First-principles data

Q: What does r2SCAN+rVV10 give for tetragonal TlAcOBr2 in P4/nmm?
A: The DOS effective mass m_d* of the conduction band is 0.39 m₀, the conduction band effective density of states N_c at 300 K is 6.2e+18 per cm³, the ΔE to next CB is 0.31 eV, the hole mass is 0.70 m₀, the density-of-states mass m_d* for holes is 2.7 m₀ and the effective DOS N_v (T = 300 K) is 1.1e+20 per cm³.

Q: What does r2SCAN+rVV10 give for C20H8CoN6S8 in P-1?
A: The DOS effective mass m_d* of the conduction band is 5.7 m₀, the conduction band effective density of states N_c at 300 K is 3.4e+20 per cm³, the energy of the next same-spin conduction band above the lowest conduction band is 0.08 eV, the ΔE from CBM to opposite-spin CBM is 0.08 eV, the hole mass is 11 m₀ and the density-of-states mass m_d* for holes is 6.1 m₀.

Q: What does r²SCAN give for Ac2MgSnO6 in P21/c?
A: The DOS effective mass m_d* of the conduction band is 0.40 m₀, the conduction band effective density of states N_c at 300 K is 6.4e+18 per cm³, the ΔE to next CB is 0.73 eV, the hole mass is 2.0 m₀, the density-of-states mass m_d* for holes is 1.9 m₀ and the effective DOS N_v (T = 300 K) is 6.4e+19 per cm³.

Q: What does r²SCAN give for RbKPtC2 in P3m1?
A: The DOS effective mass m_d* of the conduction band is 0.95 m₀, the conduction band effective density of states N_c at 300 K is 2.3e+19 per cm³, the ΔE to next CB is 0.97 eV, the hole mass is 0.48 m₀, the density-of-states mass m_d* for holes is 9.7 m₀ and the effective DOS N_v (T = 300 K) is 7.6e+20 per cm³.

Task: estimate the r²SCAN result for orthorhombic CsB3H8 in Cmcm.
Answer: DOS effective mass m_d* of the conduction band 1.3 m₀, conduction band effective density of states N_c at 300 K 3.6e+19 per cm³, ΔE to next CB 0.27 eV, hole mass 3.5 m₀, density-of-states mass m_d* for holes 12 m₀ and effective DOS N_v (T = 300 K) 1e+21 per cm³

Q: What does r2SCAN+U give for cubic Sr2CoMoO6 in Fm-3m?
A: The DOS effective mass m_d* of the conduction band is 1.7 m₀, the conduction band effective density of states N_c at 300 K is 5.7e+19 per cm³, the energy of the next same-spin conduction band above the lowest conduction band is 0.32 eV, the hole mass is 4.9 m₀, the density-of-states mass m_d* for holes is 9.4 m₀ and the effective DOS N_v (T = 300 K) is 7.2e+20 per cm³.

Q: What does r2SCAN+rVV10 give for C18H8B2N4O4 in P-1?
A: The DOS effective mass m_d* of the conduction band is 4.2 m₀, the conduction band effective density of states N_c at 300 K is 2.1e+20 per cm³, the ΔE to next CB is 2.78 eV, the hole mass is 1.2 m₀, the density-of-states mass m_d* for holes is 3.4 m₀ and the effective DOS N_v (T = 300 K) is 1.6e+20 per cm³.

Task: estimate the r²SCAN result for Sb3O4F in P21/c.
Answer: DOS effective mass m_d* of the conduction band 2.6 m₀, conduction band effective density of states N_c at 300 K 1e+20 per cm³, ΔE to next CB 0.00 eV, hole mass 1.8 m₀, density-of-states mass m_d* for holes 1.8 m₀ and effective DOS N_v (T = 300 K) 6e+19 per cm³

Task: estimate the r²SCAN result for orthorhombic Ca11InP9 in Iba2.
Answer: DOS effective mass m_d* of the conduction band 3.7 m₀, conduction band effective density of states N_c at 300 K 1.8e+20 per cm³, ΔE to next CB 0.08 eV, hole mass 0.55 m₀, density-of-states mass m_d* for holes 0.63 m₀ and effective DOS N_v (T = 300 K) 1.3e+19 per cm³

Q: What does r2SCAN+rVV10 give for rhombohedral TlAgB2Br8 in R-3?
A: The DOS effective mass m_d* of the conduction band is 0.69 m₀, the conduction band effective density of states N_c at 300 K is 1.4e+19 per cm³, the ΔE to next CB is 0.75 eV, the hole mass is 3.8 m₀, the density-of-states mass m_d* for holes is 11 m₀ and the effective DOS N_v (T = 300 K) is 8.7e+20 per cm³.

Task: estimate the r2SCAN+rVV10 result for Cs3NbTe2S2 in Fmm2.
Answer: DOS effective mass m_d* of the conduction band 1.2 m₀, conduction band effective density of states N_c at 300 K 3.3e+19 per cm³, ΔE to next CB 0.16 eV, hole mass 1.8 m₀, density-of-states mass m_d* for holes 3.9 m₀ and effective DOS N_v (T = 300 K) 1.9e+20 per cm³

Q: What does r²SCAN give for monoclinic CaO2 in C2/c?
A: The DOS effective mass m_d* of the conduction band is 10 m₀, the conduction band effective density of states N_c at 300 K is 8.3e+20 per cm³, the ΔE to next CB is 0.00 eV, the hole mass is 2.9 m₀, the density-of-states mass m_d* for holes is 7.5 m₀ and the effective DOS N_v (T = 300 K) is 5.1e+20 per cm³.

Q: What does r2SCAN+rVV10 give for Tb(OH)2Br in P21/m?
A: The DOS effective mass m_d* of the conduction band is 1.0 m₀, the conduction band effective density of states N_c at 300 K is 2.7e+19 per cm³, the ΔE to next CB is 0.75 eV, the hole mass is 1.4 m₀, the density-of-states mass m_d* for holes is 2.3 m₀ and the effective DOS N_v (T = 300 K) is 8.6e+19 per cm³.

Q: What does r²SCAN give for monoclinic K3RhF6 in C2/m?
A: The DOS effective mass m_d* of the conduction band is 12 m₀, the conduction band effective density of states N_c at 300 K is 1.1e+21 per cm³, the ΔE to next CB is 0.01 eV, the hole mass is 45 m₀, the density-of-states mass m_d* for holes is 43 m₀ and the effective DOS N_v (T = 300 K) is 7e+21 per cm³.

Task: estimate the r²SCAN result for trigonal KCoAu3(CN)6 in P312.
Answer: DOS effective mass m_d* of the conduction band 3.8 m₀, conduction band effective density of states N_c at 300 K 1.9e+20 per cm³, energy of the next same-spin conduction band above the lowest conduction band 0.79 eV, ΔE from CBM to opposite-spin CBM 0.68 eV, hole mass 3.7 m₀ and density-of-states mass m_d* for holes 3.6 m₀

Q: What does r²SCAN give for monoclinic PbRuF5 in C2/c?
A: The DOS effective mass m_d* of the conduction band is 24 m₀, the conduction band effective density of states N_c at 300 K is 3e+21 per cm³, the energy of the next same-spin conduction band above the lowest conduction band is 0.41 eV, the hole mass is 6.6 m₀, the density-of-states mass m_d* for holes is 15 m₀ and the effective DOS N_v (T = 300 K) is 1.4e+21 per cm³.

Q: What does r2SCAN+rVV10 give for tetragonal CsNdS4 in P4/nbm?
A: The DOS effective mass m_d* of the conduction band is 2.0 m₀, the conduction band effective density of states N_c at 300 K is 7.1e+19 per cm³, the ΔE to next CB is 0.44 eV, the hole mass is 0.51 m₀, the density-of-states mass m_d* for holes is 1.2 m₀ and the effective DOS N_v (T = 300 K) is 3.4e+19 per cm³.

Q: What does r²SCAN give for tetragonal GeO2 in I-4m2?
A: The DOS effective mass m_d* of the conduction band is 0.52 m₀, the conduction band effective density of states N_c at 300 K is 9.3e+18 per cm³, the ΔE to next CB is 3.00 eV, the hole mass is 11 m₀, the density-of-states mass m_d* for holes is 7.5 m₀ and the effective DOS N_v (T = 300 K) is 5.1e+20 per cm³.

Q: What does r2SCAN+U give for BaCoNb2O8 in P-1?
A: The DOS effective mass m_d* of the conduction band is 14 m₀, the conduction band effective density of states N_c at 300 K is 1.3e+21 per cm³, the energy of the next same-spin conduction band above the lowest conduction band is 0.14 eV, the hole mass is 12 m₀, the density-of-states mass m_d* for holes is 15 m₀ and the effective DOS N_v (T = 300 K) is 1.5e+21 per cm³.

Q: What does r2SCAN+rVV10 give for monoclinic KCuCdS2 in P2/c?
A: The DOS effective mass m_d* of the conduction band is 0.64 m₀, the conduction band effective density of states N_c at 300 K is 1.3e+19 per cm³, the ΔE to next CB is 0.13 eV, the hole mass is 1.4 m₀, the density-of-states mass m_d* for holes is 1.4 m₀ and the effective DOS N_v (T = 300 K) is 4.4e+19 per cm³.

Task: estimate the r2SCAN+rVV10 result for monoclinic HgUCl4 in C2/c.
Answer: DOS effective mass m_d* of the conduction band 14 m₀, conduction band effective density of states N_c at 300 K 1.3e+21 per cm³, energy of the next same-spin conduction band above the lowest conduction band 0.00 eV, ΔE from CBM to opposite-spin CBM 0.73 eV, hole mass 1.4 m₀ and density-of-states mass m_d* for holes 4.7 m₀

Task: estimate the r²SCAN result for RbGeB3O7 in Pna21.
Answer: DOS effective mass m_d* of the conduction band 0.60 m₀, conduction band effective density of states N_c at 300 K 1.2e+19 per cm³, ΔE to next CB 0.99 eV, hole mass 11 m₀, density-of-states mass m_d* for holes 7.2 m₀ and effective DOS N_v (T = 300 K) 4.8e+20 per cm³

Q: What does r2SCAN+rVV10 give for C20H17GeN in P-1?
A: The DOS effective mass m_d* of the conduction band is 2.6 m₀, the conduction band effective density of states N_c at 300 K is 1.1e+20 per cm³, the ΔE to next CB is 0.25 eV, the hole mass is 9.4 m₀, the density-of-states mass m_d* for holes is 7.3 m₀ and the effective DOS N_v (T = 300 K) is 4.9e+20 per cm³.

Task: estimate the r2SCAN+rVV10 result for tetragonal Hg2SiSe4 in I-4.
Answer: DOS effective mass m_d* of the conduction band 0.15 m₀, conduction band effective density of states N_c at 300 K 1.4e+18 per cm³, ΔE to next CB 1.05 eV, hole mass 0.88 m₀, density-of-states mass m_d* for holes 1.9 m₀ and effective DOS N_v (T = 300 K) 6.6e+19 per cm³